| Compound | Symmetry | Method | Result |
|---|---|---|---|
| PtPdZnCdSm$_2$La$_2$O$_{12}$ | P-1 | HSEsol | cell volume (Z = 1) 247.8 Å³ |
| MnSc2S2Se2 | P1 | PET-OMat-S (machine-learned potential) | volume of the unit cell (7 atoms) 192.1 Å³ |
| tetragonal DyMn₂Si₂ | I4/mmm | DFT (r2SCAN) | conventional cell volume (10 atoms) 157.2 Å³; volume per atom 15.72 Å³ |
| alpha-tantalum | - | DFT-PBEsol | cell volume V 35.39 Å³; number of atoms in the cell 2; volume per atom 17.70 Å³ |